Calculated properties

| Crystal | Symmetry | Method | Remark | Result |
|---|---|---|---|---|
| WZnN₂ | P6₃mc | r²SCAN | - | calculated electronic band gap 0.00 eV |
| MgSn2O5 | Cmcm | r²SCAN | without LO-TO splitting | highest optical phonon frequency at Γ 754 cm-1 |